Computed values

compound  space group  method  result
Ac6SbO12  R-3  r²SCAN  energy above the convex hull 56 meV per atom; atomization energy per atom 6.22 eV per atom; density of states at the Fermi level 0.64 per eV per atom; γ$_{band}$ 28.5 mJ/(mol K²); volumetric mass density 8.25 g/cm³; formation energy E$_{f}$ calculated with spin–orbit coupling (SOC) -3.178 eV per atom
Li$_{2}$ScNpS$_{4}$  P2/m, no. 10  r²SCAN  energy above the convex hull 42 meV per atom; atomization energy per atom 4.85 eV per atom; density of states at the Fermi level 0.03 per eV per atom; γ$_{band}$ 0.48 mJ/(mol K²); volumetric mass density 4.44 g/cm³; formation energy E$_{f}$ calculated with spin–orbit coupling (SOC) -1.916 eV per atom
YZrRhIr  P4mm, no. 99  r²SCAN  energy above the convex hull 47 meV per atom; atomization energy per atom 6.47 eV per atom; density of states at the Fermi level 0.71 per eV per atom; γ$_{band}$ 6.72 mJ/(mol K²); volumetric mass density 10.41 g/cm³; formation energy E$_{f}$ calculated with spin–orbit coupling (SOC) -0.870 eV per atom
Rb3Na2AgF9  C2/m  r²SCAN  energy above the convex hull 22 meV per atom; atomization energy per atom 3.37 eV per atom; density of states at the Fermi level 0.58 per eV per atom; γ$_{band}$ 20.4 mJ/(mol K²); volumetric mass density 3.97 g/cm³
NiRhPd$_{2}$  Cm, no. 8  r²SCAN  energy above the convex hull 70 meV per atom; atomization energy per atom 4.52 eV per atom; density of states at the Fermi level 0.96 per eV per atom; γ$_{band}$ 9.00 mJ/(mol K²); volumetric mass density 11.28 g/cm³
gallium bismuthide (GaBi)  P4/nmm, no. 129  r2SCAN+rVV10  energy above the convex hull 77 meV per atom; atomization energy per atom 2.71 eV per atom; density of states at the Fermi level 0.31 per eV per atom; γ$_{band}$ 1.46 mJ/(mol K²); volumetric mass density 8.37 g/cm³; formation energy E$_{f}$ calculated with spin–orbit coupling (SOC) 0.089 eV per atom
Sr$_{4}$Ir  Fdd2, no. 43  r²SCAN  energy above the convex hull 32 meV per atom; atomization energy per atom 3.02 eV per atom; density of states at the Fermi level 0.64 per eV per atom; γ$_{band}$ 7.60 mJ/(mol K²); volumetric mass density 4.04 g/cm³; formation energy E$_{f}$ calculated with spin–orbit coupling (SOC) -0.132 eV per atom
ZrNi$_{15}$Zn$_{4}$  P4/mmm, no. 123  r²SCAN  energy above the convex hull 32 meV per atom; atomization energy per atom 4.23 eV per atom; density of states at the Fermi level 0.61 per eV per atom; γ$_{band}$ 28.8 mJ/(mol K²); volumetric mass density 8.99 g/cm³
La$_{4}$Zn$_{2}$Al  R-3m, no. 166  r²SCAN  energy above the convex hull 91 meV per atom; atomization energy per atom 3.42 eV per atom; density of states at the Fermi level 0.75 per eV per atom; γ$_{band}$ 12.39 mJ/(mol K²); volumetric mass density 5.85 g/cm³
Y5Co2Sb  Fmmm  r²SCAN  energy above the convex hull 39 meV per atom; atomization energy per atom 4.47 eV per atom; density of states at the Fermi level 0.51 per eV per atom; γ$_{band}$ 9.68 mJ/(mol K²); volumetric mass density 5.72 g/cm³; formation energy E$_{f}$ calculated with spin–orbit coupling (SOC) -0.397 eV per atom
Co$_{2}$GaGe  P4/mmm, no. 123  r²SCAN  energy above the convex hull 90 meV per atom; atomization energy per atom 4.10 eV per atom; density of states at the Fermi level 0.32 per eV per atom; γ$_{band}$ 3.00 mJ/(mol K²); volumetric mass density 9.17 g/cm³
CoNi  Pmmn  r²SCAN  energy above the convex hull 35 meV per atom; atomization energy per atom 4.68 eV per atom; density of states at the Fermi level 0.91 per eV per atom; γ$_{band}$ 4.26 mJ/(mol K²); volumetric mass density 9.22 g/cm³
Ru$_{9}$Zn$_{7}$Sb$_{8}$  Fm-3m, no. 225  r²SCAN  energy above the convex hull 0.0 meV per atom; atomization energy per atom 3.86 eV per atom; density of states at the Fermi level 0.38 per eV per atom; γ$_{band}$ 21.1 mJ/(mol K²); volumetric mass density 9.22 g/cm³; formation energy E$_{f}$ calculated with spin–orbit coupling (SOC) -0.220 eV per atom
Ca$_{5}$InAl$_{5}$  P-6m2, no. 187  r²SCAN  energy above the convex hull 11 meV per atom; atomization energy per atom 3.17 eV per atom; density of states at the Fermi level 0.43 per eV per atom; γ$_{band}$ 11.2 mJ/(mol K²); volumetric mass density 2.67 g/cm³
Y$_{2}$Ni$_{4}$Sn$_{3}$  Cmce, no. 64  r²SCAN  energy above the convex hull 89 meV per atom; atomization energy per atom 4.52 eV per atom; density of states at the Fermi level 0.49 per eV per atom; γ$_{band}$ 10.44 mJ/(mol K²); volumetric mass density 7.89 g/cm³; formation energy E$_{f}$ calculated with spin–orbit coupling (SOC) -0.445 eV per atom
VPt$_{8}$  I4/mmm, no. 139  r²SCAN  energy above the convex hull 0.0 meV per atom; atomization energy per atom 5.86 eV per atom; density of states at the Fermi level 1.00 per eV per atom; γ$_{band}$ 21.24 mJ/(mol K²); volumetric mass density 19.87 g/cm³; formation energy E$_{f}$ calculated with spin–orbit coupling (SOC) -0.281 eV per atom
MgCoAl$_{4}$  Pmma, no. 51  r²SCAN  energy above the convex hull 23 meV per atom; atomization energy per atom 3.70 eV per atom; density of states at the Fermi level 0.24 per eV per atom; γ$_{band}$ 3.42 mJ/(mol K²); volumetric mass density 3.30 g/cm³
Li$_{2}$AgAl  F-43m, no. 216  r²SCAN  energy above the convex hull 0.0 meV per atom; atomization energy per atom 2.63 eV per atom; density of states at the Fermi level 0.31 per eV per atom; γ$_{band}$ 2.92 mJ/(mol K²); volumetric mass density 4.00 g/cm³
AgTi₂HfN  P4/mmm, #123  r²SCAN  energy above the convex hull 77 meV per atom; atomization energy per atom 5.52 eV per atom; density of states at the Fermi level 0.42 per eV per atom; γ$_{band}$ 4.90 mJ/(mol K²); volumetric mass density 8.69 g/cm³; formation energy E$_{f}$ calculated with spin–orbit coupling (SOC) -0.844 eV per atom
RuBr$_{2}$F  Immm, no. 71  r2SCAN+rVV10  energy above the convex hull 37 meV per atom; atomization energy per atom 3.49 eV per atom; density of states at the Fermi level 0.58 per eV per atom; γ$_{band}$ 5.44 mJ/(mol K²); volumetric mass density 5.37 g/cm³
Fe$_{4}$CoIr$_{7}$  P-3m1, no. 164  r²SCAN  energy above the convex hull 92 meV per atom; atomization energy per atom 6.16 eV per atom; density of states at the Fermi level 0.92 per eV per atom; γ$_{band}$ 26.0 mJ/(mol K²); volumetric mass density 16.83 g/cm³; formation energy E$_{f}$ calculated with spin–orbit coupling (SOC) -0.061 eV per atom
YNi$_{4}$Cu  Cmmm, no. 65  r²SCAN  energy above the convex hull 13 meV per atom; atomization energy per atom 4.70 eV per atom; density of states at the Fermi level 0.78 per eV per atom; γ$_{band}$ 11.10 mJ/(mol K²); volumetric mass density 7.97 g/cm³
BaPt$_{3}$P$_{3}$  Pm-3n, no. 223  r²SCAN  energy above the convex hull 96 meV per atom; atomization energy per atom 5.03 eV per atom; density of states at the Fermi level 0.60 per eV per atom; γ$_{band}$ 9.94 mJ/(mol K²); volumetric mass density 9.37 g/cm³; formation energy E$_{f}$ calculated with spin–orbit coupling (SOC) -0.843 eV per atom
CsNa$_{4}$Cu$_{3}$Cl$_{12}$  Im-3, no. 204  r2SCAN+rVV10  energy above the convex hull 51 meV per atom; atomization energy per atom 3.10 eV per atom; density of states at the Fermi level 0.73 per eV per atom; γ$_{band}$ 34.2 mJ/(mol K²); volumetric mass density 2.96 g/cm³
Sc$_{4}$InGa$_{3}$  Pmm2, no. 25  r²SCAN  energy above the convex hull 53 meV per atom; atomization energy per atom 3.98 eV per atom; density of states at the Fermi level 0.73 per eV per atom; γ$_{band}$ 13.76 mJ/(mol K²); volumetric mass density 4.98 g/cm³
Fr2Tl2Pb  C2/c  r²SCAN  energy above the convex hull 30 meV per atom; density of states at the Fermi level 0.25 per eV per atom; γ$_{band}$ 2.95 mJ/(mol K²); volumetric mass density 7.41 g/cm³; formation energy E$_{f}$ calculated with spin–orbit coupling (SOC) -0.249 eV per atom
Sc$_{3}$Mn$_{2}$Ga$_{6}$  Pnma, no. 62  r²SCAN  energy above the convex hull 4 meV per atom; atomization energy per atom 3.76 eV per atom; density of states at the Fermi level 0.44 per eV per atom; γ$_{band}$ 11.6 mJ/(mol K²); volumetric mass density 5.96 g/cm³
Ni$_{7}$Si$_{2}$Sb  I4/mmm, no. 139  r²SCAN  energy above the convex hull 102 meV per atom; atomization energy per atom 4.74 eV per atom; density of states at the Fermi level 0.48 per eV per atom; γ$_{band}$ 11.4 mJ/(mol K²); volumetric mass density 7.96 g/cm³; formation energy E$_{f}$ calculated with spin–orbit coupling (SOC) -0.296 eV per atom
Pt$_{4}$Cu$_{4}$Au$_{5}$  I4/m, no. 87  r²SCAN  energy above the convex hull 57 meV per atom; atomization energy per atom 4.32 eV per atom; density of states at the Fermi level 0.38 per eV per atom; γ$_{band}$ 11.6 mJ/(mol K²); volumetric mass density 17.15 g/cm³; formation energy E$_{f}$ calculated with spin–orbit coupling (SOC) -0.060 eV per atom
Ca$_{2}$Pt$_{4}$Al$_{3}$  Cmce, no. 64  r²SCAN  energy above the convex hull 9 meV per atom; atomization energy per atom 5.29 eV per atom; density of states at the Fermi level 0.34 per eV per atom; γ$_{band}$ 7.29 mJ/(mol K²); volumetric mass density 9.76 g/cm³; formation energy E$_{f}$ calculated with spin–orbit coupling (SOC) -1.079 eV per atom
CoNi$_{4}$Zn$_{3}$  P4/mmm, no. 123  r²SCAN  energy above the convex hull 33 meV per atom; atomization energy per atom 3.63 eV per atom; density of states at the Fermi level 0.47 per eV per atom; γ$_{band}$ 8.88 mJ/(mol K²); volumetric mass density 8.95 g/cm³
Ba$_{2}$CrThTe$_{7}$  Pnma, no. 62  r2SCAN+rVV10  energy above the convex hull 5 meV per atom; atomization energy per atom 4.21 eV per atom; density of states at the Fermi level 0.09 per eV per atom; γ$_{band}$ 2.4 mJ/(mol K²); volumetric mass density 6.47 g/cm³; formation energy E$_{f}$ calculated with spin–orbit coupling (SOC) -1.294 eV per atom